Calculations on Hf2W3C5 [P63/mmc] with r²SCAN yield a volume of 11.1 A^3/atom.

With r²SCAN, we obtain for Nd2O2(CN2) [P-3m1] a volume of 15.7 A^3/atom.

With r2SCAN+rVV10, we obtain for Ca3MgSe4 [Pm-3m] a volume of 24.6 A^3/atom.

With r²SCAN, we obtain for Y3U2O10 [C2/m] a volume of 12.6 A^3/atom.